First-principles data

ZnCdGa4O8 (C2/m) | DFT (r2SCAN) | shortest distance from Zn to its first shell of neighbours 2.073 Å | longest distance from Zn to its first shell of neighbours 2.161 Å